DFT results

- PdPt7Bi2P2 (I4/mmm): DFT (r2SCAN) bulk modulus 153 GPa